Simulation summary

- barium indium rhenium oxide Ba2InReO6 (Fm-3m): SevenNet-0 (machine-learned potential) conventional cell volume (40 atoms) 580.5 Å³, volume per atom 14.51 Å³
- Mg3NbSbO8 (R3m): r2SCAN unit cell volume (hexagonal axes) 465.7 Å³, number of formula units Z 3
- Ge2GaSb3Se8 (C222): PET-OMat-S (machine-learned potential) volume of the conventional unit cell 716.2 Å³, number of atoms in the cell 28
- GaAl2N3 (Cmc21): HSE06 volume of the unit cell 256.8 Å³, number of formula units Z 4